Calculations on Hf2FeAl (space group P4/mmm) with r2SCAN with spin–orbit coupling yield a Fe orbital magnetic moment (spin quantization axis along c) of 0.057 Bohr magnetons and an orbital moment of Fe for a-axis magnetisation of 0.040 Bohr magnetons.

Calculations on the thallium copper aluminum fluoride TlCuAlF6 (space group C2) with r2SCAN+U yield an average Bader volume of Tl of 31.9 Å3, an average Bader volume of Cu of 9.1 Å3, an average Bader volume of Al of 3.0 Å3 and an average Bader volume of F of 14.9 Å3.

Calculations on Hf3TaC2N2 (space group R-3m) with r2SCAN, for the best-conducting or the mean polarisation yield a lowest plasmon energy for the most conductive or the average polarisation of 2.66 eV.

With r2SCAN+rVV10, we obtain for the yttrium gallium telluride Y3GaTe6 (space group Cmc21) a nearest-neighbour Ga–Te distance of 2.61 angstrom and a nearest-neighbour Y–Te distance of 3.02 angstrom.